Tb2Al (Pnma, No. 62) by r²SCAN => Bader volume averaged over Tb sites 22.4 Å3, Bader volume averaged over Al sites 34.8 Å3